Simulation summary

r2SCAN meta-GGA run on CaAu2P4 [Fddd, #70] finished: absorption of a small sphere in water (400 to 700 nm) = 5.8 μm²/μm³, absorption of a small sphere in water (700 to 1350 nm) = 0.90 μm²/μm³
r2SCAN meta-GGA run on Sc2Ge [Pnma, #62] finished: absorption of a small sphere in water (400 to 700 nm) = 15 μm²/μm³, absorption of a small sphere in water (700 to 1350 nm) = 5.2 μm²/μm³
r2SCAN meta-GGA run on Ru2GaSn [P4/mmm] finished: absorption of a small sphere in water (400 to 700 nm) = 14 μm²/μm³, absorption of a small sphere in water (700 to 1350 nm) = 11 μm²/μm³
r2SCAN meta-GGA run on IrIn [C2/m] finished: absorption of a small sphere in water (400 to 700 nm) = 19 μm²/μm³, absorption of a small sphere in water (700 to 1350 nm) = 5.6 μm²/μm³
r2SCAN meta-GGA run on Nb5In2 [C2/m, #12] finished: absorption of a small sphere in water (400 to 700 nm) = 12 μm²/μm³, absorption of a small sphere in water (700 to 1350 nm) = 4.1 μm²/μm³
r2SCAN meta-GGA run on NiCrN2 [I-42d, #122] finished: absorption of a small sphere in water (400 to 700 nm) = 16 μm²/μm³, absorption of a small sphere in water (700 to 1350 nm) = 6.2 μm²/μm³
r2SCAN meta-GGA run on LaAu2Ga3 [C2/m] finished: absorption of a small sphere in water (400 to 700 nm) = 16 μm²/μm³, absorption of a small sphere in water (700 to 1350 nm) = 5.3 μm²/μm³
r2SCAN meta-GGA run on Mg2CoGe [P6_3/mmc, #194] finished: absorption of a small sphere in water (400 to 700 nm) = 14 μm²/μm³, absorption of a small sphere in water (700 to 1350 nm) = 4.3 μm²/μm³
r2SCAN meta-GGA run on Sr2Ru3B5 [C2, #5] finished: absorption of a small sphere in water (400 to 700 nm) = 13 μm²/μm³, absorption of a small sphere in water (700 to 1350 nm) = 6.1 μm²/μm³
r2SCAN meta-GGA run on ScRhIn2 [I4/mmm, #139] finished: absorption of a small sphere in water (400 to 700 nm) = 14 μm²/μm³, absorption of a small sphere in water (700 to 1350 nm) = 4.0 μm²/μm³
r2SCAN meta-GGA run on ScGa2Al6 [C2/m, #12] finished: absorption of a small sphere in water (400 to 700 nm) = 6.0 μm²/μm³, absorption of a small sphere in water (700 to 1350 nm) = 1.9 μm²/μm³
r2SCAN meta-GGA run on Y2RuIrAl [Imm2, #44] finished: absorption of a small sphere in water (400 to 700 nm) = 14 μm²/μm³, absorption of a small sphere in water (700 to 1350 nm) = 5.5 μm²/μm³